Computed values

melt-quenched amorphous SiO2–Sc2O3–Al2O3 (74.2 mol% SiO2, 15.1 mol% Sc2O3, 10.7 mol% Al2O3) was studied in HSE06 (remark: a learned potential made the glass), where its computed band gap Eg including band-tail states equals 5.746 eV.
melt-quenched amorphous Si0.5Sc0.26Sr0.18Ta0.06O0.91N0.54 was studied in HSE06 (remark: a learned potential made the glass), where its computed band gap Eg including band-tail states equals 4.098 eV.
Within HSE06, melt-quenched amorphous SiO2–La2O3–SrO–TiO2 (57.3 mol% SiO2, 22 mol% La2O3, 11 mol% SrO, 9.8 mol% TiO2) (remark: a learned potential made the glass) is found to have a computed band gap Eg including band-tail states of 5.218 eV.